Task: estimate the PBEsol+DMFT result for monoclinic Cr2TaHfC4 in P2/m, no. 10 (remark: not the ground state).
Answer: γ 47.888 mJ/(mol K²)

Q: What does PBEsol+DMFT give for cubic TaNb in Fd-3m, no. 227?
A: The γ is 6.710 mJ/(mol K²).
Experimentally, Nb0.5Ta0.5 (alloy, Im-3m) has a Sommerfeld coefficient of 6.53 mJ/(mol K²).

Q: What does PBEsol+DMFT give for tetragonal YNi5Al2 in I4/mmm, no. 139?
A: The γ is 8.976 mJ/(mol K²).

Task: estimate the PBEsol+DMFT result for monoclinic La2Co7PtSi2 in C2/m, no. 12.
Answer: γ 110.94 mJ/(mol K²)

Q: What does PBEsol+DMFT give for trigonal Cu2TiAs2 in P-3m1, no. 164?
A: The γ is 3.675 mJ/(mol K²).

Task: estimate the PBEsol+DMFT result for rhombohedral MoSn2S6 in R-3, no. 148.
Answer: γ 5.931 mJ/(mol K²)

Q: What does PBEsol+DMFT give for Co3AgAl3 in I4mm?
A: The γ is 81.62 mJ/(mol K²).

Task: estimate the PBEsol+DMFT result for rhombohedral Ta3Mo2 in R-3m, no. 166.
Answer: γ 9.195 mJ/(mol K²)